DFT results

We ran self-consistent phonons (a learned potential corrected by r2SCAN+rVV10, on DFT's structure as the potential relaxed it when warm) on praseodymium oxybromide (PrOBr) in P4/nmm (temperature: 300) and found that its vibrational free energy at 300 K by SCPH in a potential corrected to r2SCAN is -9.1 meV per atom, its vibrational entropy at 300 K by SCPH in a potential corrected to r2SCAN is 92.7 J/(mol K), its temperature from which it is stable by SCPH in a potential corrected to r2SCAN is 0.0 K and its anharmonicity σ, without zero-point motion, at 300 K by SCPH in a potential corrected to r2SCAN is 0.18.

We ran self-consistent phonons (a learned potential corrected by r2SCAN+rVV10, on DFT's structure as the potential relaxed it when warm) on Rb$_2$Ca$_2$SbAs in P4mm (temperature: 300) and found that its vibrational free energy at 300 K by SCPH in a potential corrected to r2SCAN is -59.4 meV per atom, its vibrational entropy at 300 K by SCPH in a potential corrected to r2SCAN is 268.2 J/(mol K) and its temperature from which it is stable by SCPH in a potential corrected to r2SCAN is 0.0 K.

We ran self-consistent phonons (a learned potential corrected by r2SCAN, on DFT's structure as the potential relaxed it when warm) on CuInSi$_2$As$_4$ in I$\bar{4}$ (temperature: 300) and found that its vibrational free energy at 300 K by SCPH in a potential corrected to r2SCAN is -10.9 meV per atom, its vibrational entropy at 300 K by SCPH in a potential corrected to r2SCAN is 248.0 J/(mol K), its temperature from which it is stable by SCPH in a potential corrected to r2SCAN is 0.0 K and its anharmonicity σ, without zero-point motion, at 300 K by SCPH in a potential corrected to r2SCAN is 0.19.

We ran self-consistent phonons (a learned potential corrected by r2SCAN, on DFT's structure as the potential relaxed it when warm) on CuInSnS$_4$ thiospinel in Imma (temperature: 300) and found that its vibrational free energy at 300 K by SCPH in a potential corrected to r2SCAN is -11.4 meV per atom, its vibrational entropy at 300 K by SCPH in a potential corrected to r2SCAN is 214.9 J/(mol K), its temperature from which it is stable by SCPH in a potential corrected to r2SCAN is 0.0 K and its anharmonicity σ, without zero-point motion, at 300 K by SCPH in a potential corrected to r2SCAN is 0.26.

We ran self-consistent phonons (a learned potential corrected by r2SCAN+rVV10, on DFT's structure as the potential relaxed it when warm) on RbRhTe2 in R-3m (temperature: 300) and found that its vibrational free energy at 300 K by SCPH in a potential corrected to r2SCAN is -48.5 meV per atom, its vibrational entropy at 300 K by SCPH in a potential corrected to r2SCAN is 164.8 J/(mol K) and its temperature from which it is stable by SCPH in a potential corrected to r2SCAN is 0.0 K.

We ran self-consistent phonons (a learned potential corrected by r2SCAN, on DFT's structure as the potential relaxed it when warm) on SrAcO$_2$I in Cmcm (temperature: 300) and found that its vibrational free energy at 300 K by SCPH in a potential corrected to r2SCAN is -21.9 meV per atom, its vibrational entropy at 300 K by SCPH in a potential corrected to r2SCAN is 174.5 J/(mol K) and its temperature from which it is stable by SCPH in a potential corrected to r2SCAN is 0.0 K.

We ran self-consistent phonons (a learned potential corrected by r2SCAN+rVV10, on DFT's structure as the potential relaxed it when warm) on KIrTe2 in P-3m1 (temperature: 300) and found that its vibrational free energy at 300 K by SCPH in a potential corrected to r2SCAN is -39.4 meV per atom, its vibrational entropy at 300 K by SCPH in a potential corrected to r2SCAN is 154.0 J/(mol K) and its temperature from which it is stable by SCPH in a potential corrected to r2SCAN is 0.0 K.

We ran self-consistent phonons (a learned potential corrected by r2SCAN, on DFT's structure as the potential relaxed it when warm) on Cu$_2$InGaO$_4$ in R$\bar{3}$m (temperature: 300) and found that its vibrational free energy at 300 K by SCPH in a potential corrected to r2SCAN is 25.6 meV per atom, its vibrational entropy at 300 K by SCPH in a potential corrected to r2SCAN is 183.2 J/(mol K) and its temperature from which it is stable by SCPH in a potential corrected to r2SCAN is 0.0 K.

When cubic cesium antimonide (Cs3Sb) in Fm$\bar{3}$m (temperature: 300) is calculated with self-consistent phonons (a learned potential corrected by r2SCAN+rVV10, on DFT's structure as the potential relaxed it when warm), the vibrational free energy at 300 K by SCPH in a potential corrected to r2SCAN is -115.7 meV per atom and the vibrational entropy at 300 K by SCPH in a potential corrected to r2SCAN is 245.2 J/(mol K).

When Ba3TaCuAs4 in Pnma (temperature: 300) is calculated with self-consistent phonons (a learned potential corrected by r2SCAN, on DFT's structure as the potential relaxed it when warm), the vibrational free energy at 300 K by SCPH in a potential corrected to r2SCAN is -55.3 meV per atom, the vibrational entropy at 300 K by SCPH in a potential corrected to r2SCAN is 391.5 J/(mol K) and the anharmonicity σ, without zero-point motion, at 300 K by SCPH in a potential corrected to r2SCAN is 0.22.

When Sn$_2$Re$_6$Se$_{11}$ in R$\bar{3}$c (temperature: 300) is calculated with self-consistent phonons (a learned potential corrected by r2SCAN, on DFT's structure as the potential relaxed it when warm), the vibrational free energy at 300 K by SCPH in a potential corrected to r2SCAN is -28.2 meV per atom, the vibrational entropy at 300 K by SCPH in a potential corrected to r2SCAN is 676 J/(mol K) and the anharmonicity σ, without zero-point motion, at 300 K by SCPH in a potential corrected to r2SCAN is 0.19.

We ran self-consistent phonons (a learned potential corrected by r2SCAN+rVV10, on DFT's structure as the potential relaxed it when warm) on Hf3PdPt2Sn3 in P3m1 (temperature: 300) and found that its vibrational free energy at 300 K by SCPH in a potential corrected to r2SCAN is -33.1 meV per atom, its vibrational entropy at 300 K by SCPH in a potential corrected to r2SCAN is 329.4 J/(mol K) and its temperature from which it is stable by SCPH in a potential corrected to r2SCAN is 0.0 K.